Calculated properties

BaMo(PO4)2 (space group C2/m) / r2SCAN+U / total spin moment per formula unit: 0.00 μB
CaScAl3O7 (space group P21/c) / HSE06 / total spin moment per formula unit: 0.00 μB
KTlO2 (space group R-3m) / PBE / total spin moment per formula unit: 0.00 μB
Ca-Mn-Ir compound CaMn5Ir2 (space group Amm2) / LAK (remark: another spin order may be lower) / total spin moment per formula unit: 20.97 μB